PBEsol gives indium sulfide [Fddd] a volume of the unit cell (80 atoms) of 1812 Å³. PBEsol gives K<sub>3</sub>GaO<sub>3</sub> [C2/m] a volume of the unit cell of 494.2 Å³ and a number of formula units Z of 4. BLYP predicts that LaScS3 [Cmcm] has a volume of the unit cell of 470.1 Å³ and a number of formula units Z of 4. r²SCAN+rVV10 predicts that HgU<sub>2</sub>I<sub>6</sub> [P-31m] has a volume of the unit cell of 428.7 Å³ and a number of formula units Z of 1. PET-OMat-S (machine-learned potential) gives Li3CoF6 [R-3] a volume of the unit cell (hexagonal axes) of 614.8 Å³, a number of atoms in the cell of 60 and a volume per atom of 10.25 Å³. r²SCAN+D3(BJ) gives AlSeCl [P-1] a volume of the unit cell of 156.6 Å³, a number of atoms in the cell of 6 and a volume per atom of 26.10 Å³. r2SCAN gives Ba<sub>6</sub>CaHf(BO<sub>3</sub>)<sub>6</sub> [R-3] a volume of the unit cell (hexagonal axes, 96 atoms) of 1365 Å³. r2SCAN gives Ti3WRe [R3m] a volume of the unit cell (hexagonal axes, 15 atoms) of 238.7 Å³ and a volume per atom of 15.91 Å³.